| Crystal | Symmetry | Method | Result |
|---|---|---|---|
| CsIrTeO6 | Imma | r2SCAN meta-GGA | mean Bader basin volume (Cs) 33.0 Å³; mean Bader basin volume (Ir) 11.2 Å³; mean Bader basin volume (Te) 8.7 Å³; mean Bader basin volume (O) 13.1 Å³ |
| AlB2-type ZrB2 | P6/mmm | r2SCAN meta-GGA | mean Bader basin volume (Zr) 11.9 Å³; mean Bader basin volume (B) 9.5 Å³ |
| La$_{2}$IrPtZn$_{4}$ | Amm2, No. 38 | r2SCAN meta-GGA | mean Bader basin volume (La) 21.9 Å³; mean Bader basin volume (Ir) 24.1 Å³; mean Bader basin volume (Pt) 24.1 Å³; mean Bader basin volume (Zn) 17.0 Å³ |
| Sr$_{2}$IrPt$_{3}$As$_{4}$ | P-4m2, No. 115 | r2SCAN meta-GGA | mean Bader basin volume (Sr) 17.5 Å³; mean Bader basin volume (Ir) 22.2 Å³; mean Bader basin volume (Pt) 22.5 Å³; mean Bader basin volume (As) 18.1 Å³ |
| AuSc$_{4}$SeS$_{2}$ | P2/m, No. 10 | r2SCAN meta-GGA | mean Bader basin volume (Au) 31.0 Å³; mean Bader basin volume (Sc) 11.0 Å³; mean Bader basin volume (Se) 28.6 Å³; mean Bader basin volume (S) 25.3 Å³ |
| Mg2Bi | I4/mmm | r2SCAN meta-GGA | mean Bader basin volume (Mg) 10.2 Å³; mean Bader basin volume (Bi) 54.8 Å³ |
| SrPt2Sn4 | Pnma | r2SCAN meta-GGA | mean Bader basin volume (Sr) 18.2 Å³; mean Bader basin volume (Pt) 25.7 Å³; mean Bader basin volume (Sn) 22.7 Å³ |
| Sc$_{14}$ZrAl | Amm2, No. 38 | r2SCAN meta-GGA | mean Bader basin volume (Sc) 21.1 Å³; mean Bader basin volume (Zr) 47.1 Å³; mean Bader basin volume (Al) 37.0 Å³ |
| ZrAu$_{6}$Al | C2/m, No. 12 | r2SCAN meta-GGA | mean Bader basin volume (Zr) 12.9 Å³; mean Bader basin volume (Au) 19.9 Å³; mean Bader basin volume (Al) 8.2 Å³ |
| MoCo$_{2}$B$_{4}$ | Immm, No. 71 | r2SCAN meta-GGA | mean Bader basin volume (Mo) 10.8 Å³; mean Bader basin volume (Co) 9.1 Å³; mean Bader basin volume (B) 6.9 Å³ |
| Ag$_{2}$CuTeS$_{4}$ | I-4, No. 82 | r2SCAN meta-GGA | mean Bader basin volume (Ag) 21.9 Å³; mean Bader basin volume (Cu) 13.6 Å³; mean Bader basin volume (Te) 24.9 Å³; mean Bader basin volume (S) 25.3 Å³ |
| ScMn$_{6}$Sn$_{2}$Ge$_{4}$ | P6/mmm, No. 191 | r2SCAN meta-GGA | mean Bader basin volume (Sc) 11.1 Å³; mean Bader basin volume (Mn) 12.2 Å³; mean Bader basin volume (Sn) 19.7 Å³; mean Bader basin volume (Ge) 19.1 Å³ |
| YMgSn2 | P4/mmm | r2SCAN meta-GGA | mean Bader basin volume (Y) 17.4 Å³; mean Bader basin volume (Mg) 8.5 Å³; mean Bader basin volume (Sn) 36.3 Å³ |
| radium scandium protactinium oxide (Ra₂ScPaO₆) | No. 225 | r2SCAN meta-GGA | mean Bader basin volume (Ra) 25.9 Å³; mean Bader basin volume (Sc) 8.5 Å³; mean Bader basin volume (Pa) 15.1 Å³; mean Bader basin volume (O) 14.3 Å³ |
| Ca$_{2}$InSi | P2$_{1}$/m, No. 11 | r2SCAN meta-GGA | mean Bader basin volume (Ca) 15.9 Å³; mean Bader basin volume (In) 39.8 Å³; mean Bader basin volume (Si) 38.4 Å³ |
| V$_{2}$MnB$_{2}$ | Immm, No. 71 | r2SCAN meta-GGA | mean Bader basin volume (V) 9.1 Å³; mean Bader basin volume (Mn) 10.8 Å³; mean Bader basin volume (B) 9.4 Å³ |